Computed values

rhombohedral barium titanium oxide | r2SCAN meta-GGA | cell volume V (hexagonal axes, Z = 3) 197.2 Å³
trigonal MnAg₂F₆ (P3̄m1) | r2SCAN meta-GGA | unit cell volume (9 atoms) 110.1 Å³
orthorhombic PdTiGe (Pnma) | DFT-LDA | cell volume V (12 atoms) 177.2 Å³
monoclinic FeAsSe (P2₁/c) | r2SCAN+rVV10 | cell volume V 186.2 Å³ | number of formula units Z 4
tetragonal lutetium orthophosphate (LuPO₄) (P4/nbm) | r2SCAN+rVV10 | unit-cell volume (12 atoms) 124.1 Å³
Ag2CuPS4 (Aem2) | r2SCAN meta-GGA | cell volume V 635.8 Å³ | number of formula units Z 4
orthorhombic AlMnTh (Imma) | r2SCAN meta-GGA | unit cell volume (12 atoms) 250.7 Å³
cubic HgNb₃ (Pm3̄n) | HSE06 hybrid DFT | volume of the unit cell (Z = 2) 145.3 Å³